Computed values

r2SCAN gives LiZnP in P63/mmc a conventional cell volume of 99.42 Å³, a number of formula units Z of 2 and a volume per atom of 16.57 Å³. r²SCAN+rVV10 predicts that Mo5Ru in P-3m1 has a unit-cell volume (Z = 1) of 91.26 Å³. SevenNet-l3i5 (machine-learned potential) predicts that Ta2WTi in Fm-3m has a unit cell volume of 276.5 Å³ and a number of formula units Z of 4. r2SCAN predicts that Cd2Si2PSbAs2 in C2 has a unit cell volume of 394.8 Å³ and a number of formula units Z of 2. PET-MAD-S 1.6+D3(BJ) (machine-learned potential) predicts that BiSb3Se2Te4 in Pm has a unit-cell volume (10 atoms) of 314.1 Å³ and a volume per atom of 31.41 Å³. optB86b-vdW predicts that ScBe2C2 in P-3m1 has a unit cell volume (Z = 1) of 45.25 Å³ and a volume per atom of 9.050 Å³. r2SCAN predicts that PbMg(CO3)2 in R-3 has a volume of the conventional unit cell (hexagonal axes) of 348.0 Å³, a number of atoms in the cell of 30 and a volume per atom of 11.60 Å³. PBEsol predicts that Ag5H4F in R-3m has a unit cell volume (hexagonal axes, 30 atoms) of 322.4 Å³.